First-principles data

orthorhombic Ca$_{2}$PdP$_{3}$ (calcium palladium phosphide) in Fmmm by DFT-r2SCAN → reflectance (450 nm) 42 %, reflectance (550 nm) 38 %, reflectance (633 nm) 36 %, reflectance (650 nm) 37 %
PrOsPO in P4/nmm by DFT-r2SCAN → reflectance (450 nm) 35 %, reflectance (550 nm) 43 %, reflectance (633 nm) 40 %, reflectance (650 nm) 40 %
tetragonal Ta$_{2}$S (tantalum sulfide) in P4/nmm by r2SCAN+rVV10 → reflectance (450 nm) 45 %, reflectance (550 nm) 50 %, reflectance (633 nm) 57 %, reflectance (650 nm) 58 %
rhombohedral Hf-Ni-Be compound Hf$_{2}$Ni$_{2}$Be$_{15}$ in R$\bar{3}$m by DFT-r2SCAN → reflectance (450 nm) 48 %, reflectance (550 nm) 56 %, reflectance (633 nm) 61 %, reflectance (650 nm) 61 %
Pd9CuAl2 in P4/mmm by DFT-r2SCAN → reflectance (450 nm) 58 %, reflectance (550 nm) 64 %, reflectance (633 nm) 65 %, reflectance (650 nm) 65 %
tetragonal Sc-Ag-Au compound Sc$_{2}$AgAu$_{2}$ in P4/mbm by DFT-r2SCAN → reflectance (450 nm) 48 %, reflectance (550 nm) 50 %, reflectance (633 nm) 55 %, reflectance (650 nm) 57 %
cubic Nb$_{6}$GeSb in Pm$\bar{3}$ by DFT-r2SCAN → reflectance (450 nm) 55 %, reflectance (550 nm) 55 %, reflectance (633 nm) 57 %, reflectance (650 nm) 57 %
tetragonal BaNb$_{4}$O$_{6}$ (barium niobium oxide) in P4/mmm by DFT-r2SCAN → reflectance (450 nm) 31 %, reflectance (550 nm) 44 %, reflectance (633 nm) 42 %, reflectance (650 nm) 41 %